DFT results

When Tl2NbBr6 (C2/m) is calculated with DFT (r2SCAN), the conventional cell volume is 573.2 Å³ and the number of atoms in the cell is 18.

We ran vdW-DF2 on monoclinic K₄Pb₂Bi₃Sb (Cm) and found that its conventional cell volume (20 atoms) is 933.5 Å³.

We ran MACE-MPA-0 (machine-learned potential) on orthorhombic La₂NiPdZn (Imm2) and found that its conventional cell volume is 220.8 Å³ and its number of formula units Z is 2.

When triclinic LiCuBr₄ (P1̄) is calculated with r2SCAN+rVV10, the conventional cell volume (6 atoms) is 146.3 Å³.

We ran DFT (LDA) on Mg3HgTe4 (P-43m) and found that its conventional cell volume (8 atoms) is 261.9 Å³.

We ran rSCAN on B2 CoAl (Pm3̄m) and found that its conventional cell volume (2 atoms) is 22.39 Å³.

We ran r2SCAN+U+rVV10 on cubic RbMnBr₃ (Pm3̄m) and found that its conventional cell volume (5 atoms) is 151.5 Å³.

When rhombohedral Nb₄W₂CoCu (R3̄m) is calculated with DFT (PBEsol), the conventional cell volume (hexagonal axes, 24 atoms) is 373.7 Å³.

When CsCl-type ZrCo is calculated with r2SCAN+D3, the conventional cell volume is 32.50 Å³ and the number of formula units Z is 1.

When InGaS2 (P-6m2) is calculated with PBE+D3(BJ), the conventional cell volume (8 atoms) is 191.1 Å³.

When Hf3TiO8 (I-42m) is calculated with SevenNet-l3i5 (machine-learned potential), the conventional cell volume is 265.2 Å³ and the number of formula units Z is 2.

When rhombohedral CdBe₄Te₅ (R3m) is calculated with r2SCAN+rVV10, the conventional cell volume (hexagonal axes) is 738.0 Å³ and the number of atoms in the cell is 30.

When TaTiGe2 (P2/m) is calculated with PET-OMat-S (machine-learned potential), the conventional cell volume is 66.61 Å³, the number of atoms in the cell is 4 and the volume per atom is 16.65 Å³.

We ran SevenNet-l3i5 (machine-learned potential) on triclinic HgGa₂S₂Se₂ (P1) and found that its conventional cell volume (7 atoms) is 178.1 Å³.

We ran DFT (PBE) on SiGe (R3) and found that its conventional cell volume (hexagonal axes) is 474.4 Å³ and its number of formula units Z is 12.

We ran r2SCAN+rVV10 on monoclinic Tl₂(SeH)Cl (P2₁/m) and found that its conventional cell volume (Z = 2) is 258.3 Å³.

When tetragonal Sn₂GePb (I4̄2d) is calculated with DFT (LDA), the conventional cell volume is 518.9 Å³ and the number of atoms in the cell is 16.

When trigonal Rb₂LaLuO₄ (P3̄m1) is calculated with r2SCAN+rVV10, the conventional cell volume (Z = 1) is 142.5 Å³ and the volume per atom is 17.81 Å³.

We ran r2SCAN+SOC on tetragonal ZnSiP₂ (P4̄m2) and found that its conventional cell volume is 75.45 Å³ and its number of atoms in the cell is 4.

When tetragonal Li₂Mg₂₂N₇F₂₅ (P4/mmm) is calculated with r2SCAN+rVV10, the conventional cell volume is 586.9 Å³ and the number of formula units Z is 1.

We ran hybrid DFT (HSE06) on orthorhombic TaNi₅ (Cmmm) and found that its conventional cell volume is 137.8 Å³ and its number of atoms in the cell is 12.

When orthorhombic Ag₂BaSnSe₄ (I222) is calculated with DFT (PBE), the conventional cell volume is 471.0 Å³ and the number of formula units Z is 2.

When monoclinic PdPt₃Te₄ (C2/m) is calculated with DFT (r2SCAN), the conventional cell volume (Z = 2) is 349.7 Å³.

When monoclinic As₂Sb₂Se₃Te₃ (Cm) is calculated with rev-vdW-DF2, the conventional cell volume is 568.5 Å³ and the number of formula units Z is 2.